Computed values

Formula & Symmetry & Case & Functional & Remark & Result \\
\hline
Mg$_{2}$AsN$_{3}$ & Cmc2$_{1}$ & vanadium replacing Mg & r²SCAN with HSE06 band edges & - & no. of unpaired electrons for defect charge +3 0.00; no. of unpaired electrons for defect charge +2 1; no. of unpaired electrons for defect charge +1 2; no. of unpaired electrons for defect charge 0 3 \\
K2NiF4-type Ba$_{2}$ZrO$_{4}$ & - & - & r²SCAN+D3(BJ) & - & static ε$_{r}$ 33.5 \\
Mo/H-terminated diamond (110) metal-semiconductor junction & - & - & r²SCAN with HSE06 band edges & this method failed its lab check & φ$_{Bn}$ 4.90 eV; φ$_{Bp}$ 0.39 eV \\
WSb2O6 & P21 & - & r²SCAN & - & electron effective mass along the b axis 0.91 m_e; electron effective mass at 2° from the a axis 1.7 m_e \\
amorphous Si61Zr21Ge18 oxide & - & - & r²SCAN+rVV10 & a learned potential made the glass & dielectric constant (electronic part) 2.63; ε$_{static}$ 6.30 \\
Ca$_{4}$H$_{6}$O & P4$_{2}$/nmc & - & r²SCAN+SOC & - & spin splitting of the valence band 0.00 meV; linear spin-splitting coefficient for holes 0.00 eV Å; energy separation of the spin-split conduction bands 0.00 meV; conduction-band spin-splitting coefficient α 0.00 eV Å \\
VSb$_{2}$ & I4/mcm & - & r²SCAN+SOC & - & orbital moment of V for c-axis magnetisation -0.035 μB \\
LaAu$_{3}$Sc$_{4}$O$_{12}$ & Im-3 & - & r²SCAN shifted to the HSE06 gap & - & refractive index in the long-wavelength limit 2.28; high-frequency dielectric constant 5.20; refractive index at a wavelength of 589 nm 2.36; Abbe number 20; direct absorption onset at α = 1 μm⁻¹ 3.64 eV; calculated absorption edge offset above E$_{g}$ 0.16 eV \\
Hf3Pt12Zn & P4/mmm & - & r²SCAN & - & intensity reflection coefficient at 450 nm 58 %; intensity reflection coefficient at 550 nm 58 %; intensity reflection coefficient at 633 nm 61 %; intensity reflection coefficient at 650 nm 60 % \\
LiCaScF$_{6}$ & P3 & - & PBEsol & - & static ε$_{r}$ 16.0 \\
YTa$_{3}$N$_{6}$ & P2$_{1}$/m & - & r²SCAN+SOC & The undoped crystal's own electrons and holes change the coefficient by 10 μV/K or more up to 10¹⁹ per cm³ at 900 K, and the second set's often at heavier doping and lower temperature too. Those values hang on the gap, and on giving electrons and holes the same relaxation time. r2SCAN usually makes a gap too narrow. HSE06 gives these bands a gap of 1.29 eV & intrinsic S(600 K) along the σ$_{max}$ axis -218 uV/K; intrinsic S(900 K) along the σ$_{max}$ axis -198 uV/K; Seebeck coefficient α without doping (second most conductive axis, T = 600 K) -244 uV/K; Seebeck coefficient α without doping (second most conductive axis, T = 900 K) -182 uV/K; Seebeck coefficient S of the undoped material at 600 K along the principal axis of lowest conductivity 408 uV/K; Seebeck coefficient S of the undoped material at 900 K along the principal axis of lowest conductivity 258 uV/K \\
HfTi$_{2}$Te & Pnma & - & r²SCAN & - & μ$_{0M}$ 0.003 T; spin polarization of the density of states at the Fermi level 0.0 % \\
CsYbP2O7 & P21/c & - & r²SCAN & - & shortest P–O distance 1.50 angstrom; shortest Yb–O distance 2.18 angstrom; shortest Cs–O distance 3.08 angstrom \\
Ba$_{2}$Au$_{3}$Sn & Pmm2 & - & r²SCAN & - & position of the reflectivity dip 550 nm; reflectance R(λ$_{dip}$) 39 % \\
ZrTe (10-11) [P-6m2] grown on MgF$_{2}$ (100) [P4$_{2}$/mnm], lattice match 4 & - & - & r²SCAN+rVV10 & this method failed a lab check: work of separation & ideal work of separation 0.660 J m⁻² \\
InAlS$_{3}$ & Cmc2$_{1}$ & - & r²SCAN+rVV10 and r²SCAN & signs depend on the cell's orientation & piezoelectric stress constant (e$_{15}$) 0.10 C m⁻²; piezoelectric stress constant (e$_{24}$) 0.05 C m⁻²; piezoelectric stress constant (e$_{31}$) 0.01 C m⁻²; piezoelectric stress constant (e$_{32}$) 0.03 C m⁻²; piezoelectric stress constant (e$_{33}$) -0.34 C m⁻² \\
glassy (Al$_{2}$O$_{3}$)$_{0.481}$(SiO$_{2}$)$_{0.193}$(HfO$_{2}$)$_{0.178}$(SrO)$_{0.148}$ & - & - & r²SCAN+rVV10 & a learned potential made the glass & density 4.03 g/cm3 \\
BaSr$_{7}$Ti$_{8}$O$_{24}$ & Pm-3m & - & HSE06 & - & calculated VBM–CBM gap 3.32 eV \\
CaMg$_{30}$MnO$_{32}$ & P4/mmm & - & r²SCAN+U & - & mean Bader atomic volume of calcium 9.8 Å3; mean Bader atomic volume of magnesium 4.5 Å3; mean Bader atomic volume of manganese 9.0 Å3; mean Bader atomic volume of oxygen 14.2 Å3 \\
Ca$_{2}$MgNi$_{2}$ & C2/c & - & r²SCAN & - & mean Bader atomic volume of calcium 15.3 Å3; mean Bader atomic volume of magnesium 12.1 Å3; mean Bader atomic volume of nickel 31.3 Å3 \\
C$_{8}$H$_{8}$ClNO$_{2}$ & P2$_{1}$ & - & r²SCAN+rVV10 & - & ΔE$_{hull}$ 255 meV/atom; crystal binding energy relative to isolated atoms 4.88 eV atom⁻¹; density 1.58 g/cm3 \\
SrRhCoSi$_{2}$ & I-4m2 & - & PBEsol & without LO-TO splitting & highest-frequency Γ mode without LO–TO splitting 401 cm⁻¹ \\
BaLa$_{2}$S$_{4}$ & I-42d & - & r²SCAN and r²SCAN+rVV10 & signs depend on the cell's orientation & r$_{41}$^ion -0.66 pm/V; r$_{63}$^ion 0.44 pm/V \\
Fe3Co3Ni2 & Immm & - & TASK & - & net magnetic moment μ 1.95 μB per atom \\